Task: estimate the r2SCAN+rVV10 result for monoclinic C₈H₆Br₂Cl₂CuN₄ (space group P2₁/c, No. 14).
Answer: B/G 1.91, vl 3.28 km/s, shear sound velocity 1.82 km/s, mean sound speed 2.02 km/s, TD 255 K and minimum lattice thermal conductivity κ_min 0.69 W/m-K

Task: estimate the r2SCAN result for rhombohedral ordered LiMg₀.₅Hg₂Cd₀.₅ (space group R3̄m, No. 166).
Answer: λ_dip (reflectance) 600 nm and reflectance at the dip 77 %

Task: estimate the r2SCAN result for orthorhombic MgIn₂Ga (space group Cmc2₁, No. 36).
Answer: volumetric mass density 5.88 g/cm^3, E_hull (compound itself excluded from the hull) 72 meV/atom, cohesive energy 2.37 eV per atom and DOS at EF 0.35 per eV per atom

Task: estimate the G0W0+BSE result for K2HfCl2I4 (space group C2/m) (+2.4% uniaxial strain along [001]).
Answer: Eb^exc of the direct-exciton ground state 1.037 eV, lowest dipole-allowed exciton energy 3.515 eV and refractive index n at 589 nm with electron-hole interaction 1.965

Task: estimate the r2SCAN result for tetragonal Sr₂Ir₄ZnSb₃ (space group P4̄m2, No. 115).
Answer: worst-axis ρ0λ 36.0 ×10⁻¹⁶ Ω m²

Q: What does HSE06 give for a rhombohedral CdGaPS(112̄0) slab (space group R3m, No. 160) (top layer CdGaPS, then CdGaPS, from the bulk band edges)?
A: The surface ionization potential (IP) is 6.03 eV.

Q: What does r2SCAN with HSE06 band edges give for an Al_Mg center in orthorhombic SrMgGe (space group Pnma, No. 62) (optimal growth conditions for forming the defect) (remark: further charges may be stable)?
A: The defect formation enthalpy with the Fermi energy at midgap is 0.32 eV.

Task: estimate the r2SCAN+rVV10 shifted to the HSE06 gap result for TlSrSbI6 (space group P312).
Answer: theoretical onset energy in excess of the band gap Eg 0.37 eV, threshold energy for direct absorption of 10 per micrometer 2.97 eV, α at 589 nm (direct transitions only) 0.00 per μm and maximum theoretical PV efficiency for a 0.5-micrometer-thick absorber (direct absorption only) 6.2 %

Q: What does HSE06 give for monoclinic RbErP₂Se₇ (space group C2, No. 5) (remark: 4f levels left out)?
A: The theoretical band gap is 2.28 eV.

Task: estimate the r2SCAN result for a chromium germanium carbide MAX phase(101̄0) slab (space group P6₃/mmc, No. 194) (top layer Ge (out of Cr₂Ge), then 2 Cr (out of Cr₂Ge) and 2 C).
Answer: change in distance of the outermost Ge atoms from the slab midplane on relaxation -0.25 angstrom

Task: estimate the r2SCAN result for Ag24InSn7 (space group Imm2).
Answer: volumetric mass density 9.78 g/cm^3, E_hull (compound itself excluded from the hull) 16 meV/atom, cohesive energy 2.93 eV per atom and DOS at EF 0.25 per eV per atom

Task: estimate the r2SCAN result for La3Hf2O4N3 (space group Imm2).
Answer: E_hull 80 meV/atom, cohesive energy 7.00 eV per atom, volumetric mass density 8.04 g/cm^3 and spin-orbit-corrected formation energy per atom -2.811 eV per atom

Task: estimate the r2SCAN+SOC result for monoclinic ordered PbTe₀.₅Se₀.₂₅S₀.₂₅ (space group P2/m, No. 10).
Answer: energy separation of the spin-split valence bands 0.00 meV, valence-band spin-splitting coefficient α 0.00 eV Å, conduction-electron spin splitting 0.00 meV and spin-splitting parameter α of the conduction band 0.00 eV Å

Task: estimate the r2SCAN+SOC result for orthorhombic CrNiPt₃ (space group Cmcm, No. 63).
Answer: magnetic anisotropy constant K 3.86 MJ/m³ and magnetic anisotropy ΔE 0.84 meV per magnetic atom

Q: What does r2SCAN give for orthorhombic La₂CuTiS₅ (space group Cmc2₁, No. 36) (temp. 300 K)?
A: The cutoff frequency for 50% of the phonon heat transport is 44 cm^-1 and the cutoff frequency for 90% of the phonon heat transport is 107 cm^-1.

Q: What does r2SCAN give for orthorhombic Ni₃AuN (space group Cmmm, No. 65)?
A: The R at λ = 450 nm is 43 %, the R at λ = 550 nm is 43 %, the R at λ = 633 nm is 47 % and the R at λ = 650 nm is 48 %.